First-principles data

According to r2SCAN+U, monoclinic Sn3Fe5Ca3O16 [Pm, no. 6] has a maximum local spin magnetic moment μ_spin within a sphere of 4.02 Bohr magnetons. According to r2SCAN+U+rVV10, monoclinic CrTlK2Cl6 [P2_1/c, no. 14] has a maximum local spin magnetic moment μ_spin within a sphere of 2.76 Bohr magnetons and an E(best non-AM order) − E(best AM order) of -0.3 meV per magnetic atom. At the DFT (r2SCAN) level, Ti3PdAl2 [Cmmm] shows a maximum local spin magnetic moment μ_spin within a sphere of 0.74 Bohr magnetons. According to DFT (r2SCAN), tetragonal Pt5MnNb4 [P4/mmm, no. 123] has a maximum local spin magnetic moment μ_spin within a sphere of 4.05 Bohr magnetons. According to r2SCAN+rVV10, VTeSe4 [P-1] has a maximum local spin magnetic moment μ_spin within a sphere of 0.91 Bohr magnetons. At the DFT (r2SCAN) level, monoclinic Cr2MoV8 [C2/m, no. 12] shows a maximum local spin magnetic moment μ_spin within a sphere of 1.35 Bohr magnetons. According to DFT (r2SCAN), VRhPdCu [P4mm] has a maximum local spin magnetic moment μ_spin within a sphere of 0.99 Bohr magnetons. At the DFT (r2SCAN) level, monoclinic CuS3O9 [Cc, no. 9] shows a maximum local spin magnetic moment μ_spin within a sphere of 0.72 Bohr magnetons and an E(best non-AM order) − E(best AM order) of -1.3 meV per magnetic atom. According to DFT (r2SCAN), tetragonal PtV2Ge [P4/mmm, no. 123] has a maximum local spin magnetic moment μ_spin within a sphere of 1.49 Bohr magnetons, a mean spin-splitting energy over the uppermost 1 eV of the occupied bands of 0.181 eV, a mean spin-splitting energy over the first 1 eV of the unoccupied bands of 0.21 eV and a highest degree of spin polarisation of an electric current of 20 %. According to r2SCAN+U, trigonal IrFeCsO6 [P312, no. 149] has a maximum local spin magnetic moment μ_spin within a sphere of 3.81 Bohr magnetons. According to DFT (r2SCAN), orthorhombic Ir2MnY2 [Immm, no. 71] has a maximum local spin magnetic moment μ_spin within a sphere of 3.87 Bohr magnetons. According to DFT (r2SCAN), tetragonal AuVTi2C [P4/mmm, no. 123] has a maximum local spin magnetic moment μ_spin within a sphere of 1.10 Bohr magnetons. According to DFT (r2SCAN), monoclinic CrKP2S7 [C2, no. 5] has a maximum local spin magnetic moment μ_spin within a sphere of 2.72 Bohr magnetons. According to DFT (r2SCAN), tetragonal Pd2CeSi2 [I4/mmm, no. 139] has a maximum local spin magnetic moment μ_spin within a sphere of 0.85 Bohr magnetons. Experimentally, it has an ordered moment of 0.62 μB (ThCr2Si2 type, for Ce, neutron diffraction). According to r2SCAN+U, monoclinic IrNiTl2O6 [C2/m, no. 12] has a maximum local spin magnetic moment μ_spin within a sphere of 1.69 Bohr magnetons. At the r2SCAN+U level, triclinic VNiF6 [P-1, no. 2] shows a maximum local spin magnetic moment μ_spin within a sphere of 1.75 Bohr magnetons. At the DFT (r2SCAN) level, Sr10MgRu4O20 [I4/m] shows a maximum local spin magnetic moment μ_spin within a sphere of 1.16 Bohr magnetons, a mean spin-splitting energy over the uppermost 1 eV of the occupied bands of 0.038 eV, a mean spin-splitting energy over the first 1 eV of the unoccupied bands of 0.030 eV and an E(best non-AM order) − E(best AM order) of -0.3 meV per magnetic atom. At the r2SCAN+U level, Ba2CoRuO6 [I4/mmm] shows a maximum local spin magnetic moment μ_spin within a sphere of 2.72 Bohr magnetons. According to r2SCAN+U, monoclinic NbTi3O8 [C2/m, no. 12] has a maximum local spin magnetic moment μ_spin within a sphere of 0.59 Bohr magnetons. At the DFT (r2SCAN) level, V6NiRh5 [Immm] shows a maximum local spin magnetic moment μ_spin within a sphere of 0.90 Bohr magnetons. According to DFT (r2SCAN), orthorhombic Zn2CoZr [Pmmn, no. 59] has a maximum local spin magnetic moment μ_spin within a sphere of 1.22 Bohr magnetons. At the r2SCAN+U level, CsVHP3O10 [C2/c] shows a maximum local spin magnetic moment μ_spin within a sphere of 1.56 Bohr magnetons, a mean spin-splitting energy over the uppermost 1 eV of the occupied bands of 0.015 eV, a mean spin-splitting energy over the first 1 eV of the unoccupied bands of 0.00 eV and an E(best non-AM order) − E(best AM order) of 0.0 meV per magnetic atom. At the DFT (r2SCAN) level, MnTiNbSe4 [P1] shows a maximum local spin magnetic moment μ_spin within a sphere of 4.27 Bohr magnetons. According to r2SCAN+rVV10, monoclinic NpRb3S4 [P2/c, no. 13] has a maximum local spin magnetic moment μ_spin within a sphere of 2.42 Bohr magnetons. According to r2SCAN+rVV10, CsCoRhSe3 [P21/m] has a maximum local spin magnetic moment μ_spin within a sphere of 2.16 Bohr magnetons. According to DFT (r2SCAN), hexagonal Ti4Sc3 [P6_3/m, no. 176] has a maximum local spin magnetic moment μ_spin within a sphere of 1.18 Bohr magnetons. According to r2SCAN+U, triclinic IrCuCaO5 [P-1, no. 2] has a maximum local spin magnetic moment μ_spin within a sphere of 1.01 Bohr magnetons. According to DFT (r2SCAN), Na5TcO4F2 [Amm2] has a maximum local spin magnetic moment μ_spin within a sphere of 0.91 Bohr magnetons. According to r2SCAN+U, tetragonal MnNiMg14O16 [P4/mmm, no. 123] has a maximum local spin magnetic moment μ_spin within a sphere of 4.14 Bohr magnetons. According to DFT (r2SCAN), monoclinic GaMn6MgGe5 [Cm, no. 8] has a maximum local spin magnetic moment μ_spin within a sphere of 3.31 Bohr magnetons. At the DFT (r2SCAN) level, monoclinic Ra2AlCmO5 [P2_1/m, no. 11] shows a maximum local spin magnetic moment μ_spin within a sphere of 6.28 Bohr magnetons. According to r2SCAN+rVV10, Tl3Ce3GeSe8 [R-3m] has a maximum local spin magnetic moment μ_spin within a sphere of 0.43 Bohr magnetons.